Calculated properties

DFT-PBEsol run on CdSn5Te2S4 (C2/m) finished: unit cell volume = 613.4 Å³, number of formula units Z = 2, volume per atom = 25.56 Å³
DFT-PBEsol run on MgCd2Zn2O5 (C2) finished: unit-cell volume (20 atoms) = 269.4 Å³
r2SCAN+rVV10 run on Cl6 Dy4 Mg1 O4 (R3̄m) finished: volume of the unit cell (hexagonal axes) = 890.1 Å³, number of formula units Z = 3
DFT-r2SCAN run on Ba2Au3In4Ge (P-4m2) finished: volume of the conventional unit cell = 263.9 Å³, number of formula units Z = 1
DFT-r2SCAN run on P1 S4 Sc1 (Cmc2₁) finished: unit cell volume = 1182 Å³, number of formula units Z = 8
r2SCAN+D4 run on Bi2SeS2 (P3m1) finished: unit cell volume = 138.4 Å³, number of formula units Z = 1
r2SCANh run on Ba1 O5 Sm2 Zn1 (Pnma) finished: volume of the conventional unit cell = 523.1 Å³, number of atoms in the cell = 36
rev-vdW-DF2 run on Al2 Cu1 Ru1 (P4/mmm) finished: volume of the conventional unit cell = 53.68 Å³, number of atoms in the cell = 4
HSEsol run on Na2CdSiSe2S2 (C2) finished: unit cell volume (Z = 2) = 349.4 Å³
DFT-r2SCAN run on Co10 In1 Ni2 Rh3 (Pm) finished: cell volume = 194.3 Å³, number of atoms in the cell = 16, volume per atom = 12.14 Å³
PET-OMat (a learned potential that was trained on PBE), at its own relaxed structure and not DFT's run on vaesite (NiS₂) finished: unit-cell volume = 177.1 Å³, number of atoms in the cell = 12
r2SCAN+rVV10 run on GaNbTe3 (C2/m) finished: cell volume V = 574.4 Å³, number of formula units Z = 4
DFT-PBEsol run on Ga1 In1 O3 (Pnma) finished: volume of the unit cell = 211.9 Å³, number of formula units Z = 4, volume per atom = 10.60 Å³
r2SCAN+U run on K3NiOs2O9 (P-3m1) finished: cell volume V = 179.7 Å³, number of atoms in the cell = 15
PET-MAD-S 1.6 (machine-learned potential) run on Cs1 H5 K4 (C2/m) finished: unit-cell volume (20 atoms) = 487.6 Å³
DFT-HSE06 run on In1 Pd3 (Pm3̄m) finished: cell volume V = 64.17 Å³, number of formula units Z = 1, volume per atom = 16.04 Å³
MACE-MPA-0 (machine-learned potential) run on Sr2NiZnN (P4/mmm) finished: unit cell volume (5 atoms) = 108.0 Å³
DFT-HSE06 run on α-quartz SiO₂ (P3₂21) finished: unit-cell volume = 117.3 Å³, number of formula units Z = 3, volume per atom = 13.03 Å³
DFT-r2SCAN run on Ga2 La1 Mg1 Zn2 (P3̄m1) finished: unit-cell volume (6 atoms) = 119.5 Å³
r2SCAN+D4 run on Ba2ZnV2O8 (P21/c) finished: unit cell volume (Z = 4) = 782.6 Å³, volume per atom = 15.05 Å³
DFT-r2SCAN run on B4 Ca2 Co2 Ir1 Rh2 (Fmmm) finished: cell volume V (Z = 4) = 567.6 Å³
DFT (LDA) run on Br3 Cl3 Ge2 Tl2 (P4̄m2) finished: conventional cell volume = 279.4 Å³, number of atoms in the cell = 10
DFT-r2SCAN run on Ba1 Bi1 In1 O6 Sr1 (F4̄3m) finished: unit cell volume (Z = 4) = 592.4 Å³, volume per atom = 14.81 Å³
DFT-PBEsol run on B1 Li1 Se2 (I4̄2d) finished: volume of the unit cell = 280.1 Å³, number of atoms in the cell = 16, volume per atom = 17.51 Å³